Compound  Symmetry  Case  Method  Remark  Result
Hf0.54Si0.24Al0.11Mg0.11O1.84 glass  -  -  r2SCAN+rVV10  a learned potential made the glass  mean Born effective charge of aluminum 2.98 e; mean Born effective charge of hafnium 4.76 e; mean Born effective charge of magnesium 2.19 e; mean Born effective charge of oxygen -2.15 e; mean Born effective charge of silicon 3.43 e
Mn4 Ni1 Ta5  P4/mmm  -  r²SCAN  -  electronic DOS in a window of about ±0.2 eV centered on the Fermi energy 0.594 states/eV per atom; VRH shear modulus G 101.7 GPa; E_VRH 268.2 GPa; elastic constant C11 433.3 GPa; elastic constant C12 140.9 GPa; elastic constant C13 173.6 GPa
Cu3 Mg2 Sb1  P-3m1  -  HSE  -  ΔEf -0.1 eV/atom
Al2 Ga2 Y1  I4/mmm  -  WC  -  cell volume per atom 20 Å^3/atom
Ag1 I8 Mn3  C2/m  -  HSE  -  max. abs. magnetic moment per Mn atom (within atomic spheres) 4.62 μ_B; max. abs. magnetic moment per Ag atom (within atomic spheres) 0.14 μ_B
Ge1 Mn2 O6 Zn1  R3  -  r2SCAN+U  -  electron eff. mass (ab plane) 2.0 m_0; electron effective mass along the c axis 1.7 m_0
Ge1 S1 Se9 Sn4  Cm  -  r2SCAN+D3(BJ)  -  ΔEf -0.4 eV/atom
clinopyroxene NaScGe2O6  -  -  r²SCAN  -  mass density 4.13 g/cc; ΔE vs. competing phases -29 meV/atom; cohesive energy 5.42 eV/atom
Nb6 O13  C2/m  -  r²SCAN  -  net magnetic moment μ 0.0 μB/atom
Ag1 Cs1  Fm-3m  -  r²SCAN  -  cell volume per atom 55 Å^3/atom
C8H8BrNOTe  C2/c  -  r2SCAN+rVV10  -  Br quadrupolar coupling magnitude 267 MHz; highest ν_NQR(Br) 133 MHz
TiW  Amm2  (001) surface, ending in Ti3W over Ti and, on the other side, ending in 3 W over Ti  r²SCAN  -  averaged surface energy E_surf 2.59 J/m²; mean surface stress (fxx + fyy)/2 (tension positive) 1.6 N/m
Te0.46Ge0.36As0.18 glass  -  -  r2SCAN+rVV10  a learned potential made the glass  ρ 5.304 g/cc; tensile modulus 26.136 GPa; ⟨CN⟩ 2.927; mean bond distance 2.627 Å; formation energy 0.070 eV/atom
Ca2 Hf1 P4 Sc1  P2/m  -  r²SCAN  -  ρλ along the worst axis 49.7 ×10⁻¹⁶ Ω m²
Cl6 K2 Sn1  P2_1/c  conduction electrons  HSE06+SOC  -  300 K Seebeck coefficient when doped to 1e+18 carriers per cubic centimeter -436 μV/K; 300 K Seebeck coefficient when doped to 1e+19 carriers per cubic centimeter -243 μV/K; 300 K Seebeck coefficient when doped to 1e+20 carriers per cubic centimeter -86 μV/K; 300 K Seebeck coefficient when doped to 1e+21 carriers per cubic centimeter -16 μV/K
N1 Sb1 Sr2 Zn1  P2_1/m  -  r2SCAN+SOC  The undoped crystal's own electrons and holes change the coefficient by 10 μV/K or more up to 10¹⁹ per cm³ at 900 K, and the second set's often at heavier doping and lower temperature too. Those values hang on the gap, and on giving electrons and holes the same relaxation time. r2SCAN usually makes a gap too narrow. HSE06 gives these bands a gap of 1.00 eV  intrinsic S at 600 K 330 μV/K; intrinsic S at 900 K 246 μV/K
Cu2ZnSiTe2Se2  Fmm2  holes  r2SCAN+SOC  The undoped crystal's own electrons and holes change the coefficient by 10 μV/K or more up to 10¹⁹ per cm³ at 600 K and up to 10¹⁹ at 900 K, and the second set's often at heavier doping and lower temperature too. Those values, of which some even have their sign reversed, hang on the gap, and on giving electrons and holes the same relaxation time. r2SCAN usually makes a gap too narrow. HSE06 gives these bands a gap of 0.85 eV  300 K Seebeck coefficient when doped to 1e+18 carriers per cubic centimeter 414 μV/K; 300 K Seebeck coefficient when doped to 1e+19 carriers per cubic centimeter 233 μV/K; 300 K Seebeck coefficient when doped to 1e+20 carriers per cubic centimeter 112 μV/K; 300 K Seebeck coefficient when doped to 1e+21 carriers per cubic centimeter 61 μV/K
CmAsO4  I41/a  -  r²SCAN  -  Cm 6d PDOS per atom integrated over occupied states 1.1; occupied Cm 6d band center relative to the VBM -3.47 eV; Cm 5f PDOS per atom integrated over occupied states 7.1; occupied Cm 5f band center relative to the VBM -0.52 eV; As 4s orbital occupancy per atom 0.6; occupied As 4s band center relative to the valence band maximum -8.63 eV
Ca4 O10 Ti3  I4/mmm  at a pressure of 20 GPa  r²SCAN  -  electron effective mass m* 0.58 m_0
Cs4 Cu1 Ga1 Se4  I222  -  HSE  -  calculated VBM–CBM gap 2.6 eV
(100)-oriented Ba2 Bi1 Ga1 P1 surface  P2_1/m  outermost layer P, subsurface Ba  r2SCAN+rVV10  -  E_vac − EF 2.7 eV
Ag2 Cd1 S4 Si1  I-42m  mobile holes (h⁺)  r2SCAN+SOC  -  600 K Seebeck coefficient when doped to 1e+18 carriers per cubic centimeter 678 μV/K; 600 K Seebeck coefficient when doped to 1e+19 carriers per cubic centimeter 480 μV/K; 600 K Seebeck coefficient when doped to 1e+20 carriers per cubic centimeter 284 μV/K; 600 K Seebeck coefficient when doped to 1e+21 carriers per cubic centimeter 122 μV/K
Ga6 In1 N7  R3m  temperature: 300  Boltzmann equation in PET-MAD, on a structure that the potential relaxed and DFT didn't  -  average κL at 300 K (MLIP, BTE) 88.07 W/mK; BTE-calculated κ_latt in the direction of easiest heat flow at 300 K (ML interatomic potential) 105.25 W/mK; lattice thermal conductivity along the least conductive direction at 300 K (BTE, machine-learned potential) 53.70 W/mK; κL anisotropy (max/min) at 300 K from the phonon BTE with an ML potential 1.96; average isotopically pure lattice thermal conductivity at 300 K (BTE, machine-learning potential) 104.32 W/mK; phonon ⟨Γ/ω⟩ at 300 K (MLIP, BTE) 0.22 %
Pd3 S2  R32  -  r2SCAN with the coupling to phonons  -  r2SCAN electronic specific heat coefficient γ, including any spin-orbit correction 5.33 mJ/(mol K²)